Compound & Symmetry & Case & Method & Remark & Result \\
\hline
SiO2/Si(110) abrupt interface with Al substituted for Si & - & impurity sheet density 1.59×10¹⁴ cm⁻² & HSE06 & includes band bending; an idealized interface; this method failed its lab check & upward shift of the SiO2 band edges relative to silicon caused by the dopant 0.17 eV \\
Co2GaLu6 & Immm, no. 71 & - & r²SCAN & - & first-neighbor distance r(Co–Co) 2.20 Å; Lu–Co nearest-neighbor distance 2.65 Å; Lu–Ga nearest-neighbor distance 2.93 Å \\
Ba4Sc3TcO12 & Im-3m & - & r²SCAN & - & volume 14.0 Å3/atom \\
Sc5Ru4Cd & P4/mmm & - & r²SCAN & - & Sc–Ru nearest-neighbor distance 2.69 Å; Sc–Cd nearest-neighbor distance 3.12 Å \\
Co3Pd5 & P4/mmm & - & r²SCAN & - & Co 3d PDOS at EF (states/eV/Co atom) 1.14; Pd 4d PDOS at EF (states/eV/Pd atom) 0.38 \\
α-quartz SiO2 & P3221 & Al on Si's site next to Mg on Si's site & r²SCAN & - & E_bind (Al_Si^-1 + Mg_Si^-1 -> (Al_Si-Mg_Si)^-2, positive means attraction) -0.61 eV \\
Mg2Na14Te9 & P-3, no. 147 & Te monovacancy (V_Te), Wyckoff position 1a (0, 0, 0) & r2SCAN+rVV10 with HSE06 band edges & further charges may be stable & ZPL (h⁺ capture at q = +1) 1.55 eV; Franck–Condon relaxation energy on hole trapping by the +1 charge state 0.69 eV; mean phonon energy of the q → q + 1 hole-capture transition with q = +1 16 meV; HR factor S, lower limit (h⁺ capture, charge state +1) 43.2; classical energy barrier for hole capture by multiphonon emission at charge +1 0.27 eV; vertical emission energy for radiative hole capture by the +1 state 0.86 eV \\
CoBO3 & R-3c & Sm on Co's site, in equilibrium with the phases into which the crystal would decompose & r2SCAN with HSE06 band edges & - & defect formation enthalpy with the Fermi energy at midgap 3.55 eV \\
SiTaZr & - & slab cut parallel to the (001) plane, approximately 7 Å thick, indexed in the ordered unit cell, with Ti on the outermost Zr sites & PBEsol+DMFT & - & largest local d moment surviving at long times in the paramagnet 0.253 μ_B; maximum equal-time d-shell moment 1.646 μ_B; quasiparticle mass renormalisation 1.191 \\
CuTaTe4Zn & I222, no. 23 & neutral Te monovacancy (V_Te) & r2SCAN+rVV10 & - & ΔM_tot per vacancy 0.00 μ_B \\
Nb2VW2Mo4 & C2/m & - & r²SCAN & metallic, and in good metals electrons carry most of the heat & B/G ratio 2.49; P-wave velocity VP 5.79 km/s; transverse speed of sound 2.96 km/s; average acoustic velocity 3.32 km/s; ΘD 393 K; minimum lattice thermal conductivity 1.0 W/(m K) \\
antimony trifluoride & Cmcm, no. 63 & - & rVV10 & doubtful: it relaxed to a cell whose proportions differ from the given one's by over 8% & lowest zone-center optical phonon frequency (negative if imaginary) -129.5 cm⁻¹ \\